DFT results

TiZrO4 in P2/c, no. 13 was studied in GGA-PBE, where its unit cell volume equals 158.3 Å³ and its number of atoms in the cell equals 12.